{"formula": "1T-SnSe2", "case": "holes", "xc": "HSE06 with spin–orbit coupling", "Seebeck coefficient S at T = 300 K and doping concentration 1e+18 cm⁻³ [μV/K]": 621, "Seebeck coefficient S at T = 300 K and doping concentration 1e+19 cm⁻³ [μV/K]": 423, "Seebeck coefficient S at T = 300 K and doping concentration 1e+20 cm⁻³ [μV/K]": 234, "Seebeck coefficient S at T = 300 K and doping concentration 1e+21 cm⁻³ [μV/K]": 79}
{"formula": "hexagonal Nb2Sr4O9", "sg": "P63/m, hexagonal", "case": "electrons", "xc": "r²SCAN with spin–orbit coupling", "Seebeck coefficient S at T = 300 K and doping concentration 1e+18 cm⁻³ [μV/K]": -613, "Seebeck coefficient S at T = 300 K and doping concentration 1e+19 cm⁻³ [μV/K]": -416, "Seebeck coefficient S at T = 300 K and doping concentration 1e+20 cm⁻³ [μV/K]": -232, "Seebeck coefficient S at T = 300 K and doping concentration 1e+21 cm⁻³ [μV/K]": -106}
{"formula": "monoclinic C12H8FeN10", "sg": "C2/m, monoclinic", "case": "holes", "xc": "r²SCAN with spin–orbit coupling", "Seebeck coefficient S at T = 300 K and doping concentration 1e+18 cm⁻³ [μV/K]": 680, "Seebeck coefficient S at T = 300 K and doping concentration 1e+19 cm⁻³ [μV/K]": 482, "Seebeck coefficient S at T = 300 K and doping concentration 1e+20 cm⁻³ [μV/K]": 284, "Seebeck coefficient S at T = 300 K and doping concentration 1e+21 cm⁻³ [μV/K]": 90}
{"formula": "triclinic RbSbBrF3", "sg": "P-1, triclinic", "case": "holes", "xc": "r²SCAN with spin–orbit coupling", "remark": "The holes are so heavy that they may hop rather than move in bands, which the calculation assumes", "Seebeck coefficient S at T = 300 K and doping concentration 1e+18 cm⁻³ [μV/K]": 739, "Seebeck coefficient S at T = 300 K and doping concentration 1e+19 cm⁻³ [μV/K]": 541, "Seebeck coefficient S at T = 300 K and doping concentration 1e+20 cm⁻³ [μV/K]": 342, "Seebeck coefficient S at T = 300 K and doping concentration 1e+21 cm⁻³ [μV/K]": 137}
{"formula": "tetragonal IrHoSi3", "sg": "I4mm, tetragonal", "case": "holes", "xc": "r²SCAN with spin–orbit coupling", "remark": "The undoped crystal's own electrons and holes change the coefficient by 10 μV/K or more up to 10²¹ per cm³ at 300 K, up to 10²¹ at 600 K and up to 10²¹ at 900 K, and the second set's often at heavier doping and lower temperature too. Those values hang on the overlap, and on giving electrons and holes the same relaxation time. In the DFT code and without spin-orbit coupling, HSE06 gives these bands no gap", "Seebeck coefficient S at T = 300 K and doping concentration 1e+18 cm⁻³ [μV/K]": 2, "Seebeck coefficient S at T = 300 K and doping concentration 1e+19 cm⁻³ [μV/K]": 2, "Seebeck coefficient S at T = 300 K and doping concentration 1e+20 cm⁻³ [μV/K]": 2, "Seebeck coefficient S at T = 300 K and doping concentration 1e+21 cm⁻³ [μV/K]": 2}
{"formula": "trigonal Al2Rb2Sb2O7", "sg": "P-3m1, trigonal", "case": "holes", "xc": "r²SCAN with spin–orbit coupling", "Seebeck coefficient S at T = 300 K and doping concentration 1e+18 cm⁻³ [μV/K]": 755, "Seebeck coefficient S at T = 300 K and doping concentration 1e+19 cm⁻³ [μV/K]": 557, "Seebeck coefficient S at T = 300 K and doping concentration 1e+20 cm⁻³ [μV/K]": 358, "Seebeck coefficient S at T = 300 K and doping concentration 1e+21 cm⁻³ [μV/K]": 159}
{"formula": "tetragonal AlCu2BS4", "sg": "I-4, tetragonal", "case": "electrons", "xc": "HSE06 with spin–orbit coupling", "Seebeck coefficient S at T = 300 K and doping concentration 1e+18 cm⁻³ [μV/K]": -393, "Seebeck coefficient S at T = 300 K and doping concentration 1e+19 cm⁻³ [μV/K]": -204, "Seebeck coefficient S at T = 300 K and doping concentration 1e+20 cm⁻³ [μV/K]": -64, "Seebeck coefficient S at T = 300 K and doping concentration 1e+21 cm⁻³ [μV/K]": -43}
{"formula": "SrZnAs2O7", "sg": "P21/c", "case": "electrons", "xc": "r²SCAN with spin–orbit coupling", "Seebeck coefficient S at T = 300 K and doping concentration 1e+18 cm⁻³ [μV/K]": -388, "Seebeck coefficient S at T = 300 K and doping concentration 1e+19 cm⁻³ [μV/K]": -199, "Seebeck coefficient S at T = 300 K and doping concentration 1e+20 cm⁻³ [μV/K]": -62}
{"formula": "CdZn3Se4", "sg": "P-4m2", "case": "holes", "xc": "r²SCAN with spin–orbit coupling", "Seebeck coefficient S at T = 300 K and doping concentration 1e+18 cm⁻³ [μV/K]": 479, "Seebeck coefficient S at T = 300 K and doping concentration 1e+19 cm⁻³ [μV/K]": 292, "Seebeck coefficient S at T = 300 K and doping concentration 1e+20 cm⁻³ [μV/K]": 141, "Seebeck coefficient S at T = 300 K and doping concentration 1e+21 cm⁻³ [μV/K]": 36}
{"formula": "orthorhombic BaO2", "sg": "Cmce, orthorhombic", "case": "holes", "xc": "r²SCAN with spin–orbit coupling", "remark": "The holes are so heavy that they may hop rather than move in bands, which the calculation assumes", "Seebeck coefficient S at T = 300 K and doping concentration 1e+18 cm⁻³ [μV/K]": 711, "Seebeck coefficient S at T = 300 K and doping concentration 1e+19 cm⁻³ [μV/K]": 512, "Seebeck coefficient S at T = 300 K and doping concentration 1e+20 cm⁻³ [μV/K]": 314, "Seebeck coefficient S at T = 300 K and doping concentration 1e+21 cm⁻³ [μV/K]": 119}
{"formula": "orthorhombic ordered BaTe0.75Se0.25", "sg": "Cmmm, orthorhombic", "case": "holes", "xc": "r²SCAN with spin–orbit coupling", "Seebeck coefficient S at T = 300 K and doping concentration 1e+18 cm⁻³ [μV/K]": 486, "Seebeck coefficient S at T = 300 K and doping concentration 1e+19 cm⁻³ [μV/K]": 294, "Seebeck coefficient S at T = 300 K and doping concentration 1e+20 cm⁻³ [μV/K]": 129, "Seebeck coefficient S at T = 300 K and doping concentration 1e+21 cm⁻³ [μV/K]": 46}
{"formula": "monoclinic La2CaB10O19", "sg": "C2, monoclinic", "case": "holes", "xc": "HSE06 with spin–orbit coupling", "remark": "The holes are so heavy that they may hop rather than move in bands, which the calculation assumes", "Seebeck coefficient S at T = 300 K and doping concentration 1e+18 cm⁻³ [μV/K]": 738, "Seebeck coefficient S at T = 300 K and doping concentration 1e+19 cm⁻³ [μV/K]": 540, "Seebeck coefficient S at T = 300 K and doping concentration 1e+20 cm⁻³ [μV/K]": 343, "Seebeck coefficient S at T = 300 K and doping concentration 1e+21 cm⁻³ [μV/K]": 157}